Calculated properties

Compound & Space group & Case & experiment & Functional & Remark & Result \\
\hline
CsRb3Au6S5 & P31m & - & - & r²SCAN+rVV10 & - & S 3p electron count per atom (filled states) 4.8; barycentre of the filled part of the S 3p band referenced to the valence band edge Ev -2.57 eV \\
Ba3SmInS6 & R-3c & at 300 K & - & r²SCAN+rVV10 & - & frequency ω at which the normalized cumulative κL of 100 nm grains reaches 50% 47 cm⁻¹; frequency ω at which the normalized cumulative κL of 100 nm grains reaches 90% 160 cm⁻¹ \\
MnCu4Zn3 & R-3m & - & - & DFT (r2SCAN) & - & Mn 3d electron count per atom (filled states) 5.6; normalized first moment of the occupied Mn 3d projected density of states about EF -3.25 eV; Cu 3d electron count per atom (filled states) 9.8; normalized first moment of the occupied Cu 3d projected density of states about EF -3.40 eV; Zn 3d electron count per atom (filled states) 10; normalized first moment of the occupied Zn 3d projected density of states about EF -7.65 eV \\
Sc3MgRu4 & R-3m & - & - & DFT (r2SCAN) & - & N(EF) 0.86 per eV per atom \\
bcc lithium(100) covered by cubic scandium dodecaboride (100) & - & - & - & r²SCAN+rVV10 & - & W_sep 3.18 J m-2; minimum distance across the interface d_min 1.96 Å; Φ(film) − Φ(substrate) 2.01 eV \\
TmMo6Se8 & R-3 & (01-12) surface, ending in Se over Se and Mo & - & DFT (r2SCAN) & - & displacement of surface selenium atoms away from the middle of the slab 0.15 Å \\
Ta2NbRu6Pt3 & C2/m & pressure: 8 GPa & - & DFT (PBEsol) & - & min. optical phonon freq. at Γ (imag. as negative) 101.7 cm⁻¹ \\
Ca2MnCrN4 & Pmmn & - & - & DFT (r2SCAN) & - & Vzz(Ca) -3.23 ×10²¹ V/m²; (Vxx − Vyy)/Vzz at the Ca site 0.84; modulus of the calcium nuclear quadrupole coupling e²Qq/h 3.18 MHz; highest pure quadrupole resonance frequency of calcium 0.631 MHz; Vzz(Mn) -4.32 ×10²¹ V/m²; (Vxx − Vyy)/Vzz at the Mn site 0.27 \\
SrPdPtAl2 & P4/nmm & - & - & DFT (r2SCAN) & - & plasma frequency 4.83 eV; root mean square (RMS) electron velocity on the Fermi surface 6.24 ×10⁵ m/s; ρλ 13.8 ×10⁻¹⁶ Ω m²; minimum plasma frequency 3.47 eV; maximum plasma frequency 5.38 eV; best-axis ρλ 10.8 ×10⁻¹⁶ Ω m² \\
Heusler HfPd2Sn & - & - & - & PET-OMat-S (machine-learned potential) & - & E_form -0.7 eV atom⁻¹ \\
Ni2Si (dinickel silicide) & Pmmn & - & Ni2Si (δ, orthorhombic, Pnma): formation enthalpy = -33.6 kcal/mol & hybrid DFT (HSE06) & doubtful: it includes the strain energy of another functional's geometry & E_form -0.5 eV atom⁻¹ \\
LiPaI6 & C2 & - & - & r²SCAN+rVV10 & - & E_above_hull 0.0 meV per atom; cohesive energy Ec 3.28 eV atom⁻¹; crystallographic density Dx 5.18 g/cm³; heat of formation with spin-orbit effects included -1.131 eV atom⁻¹ \\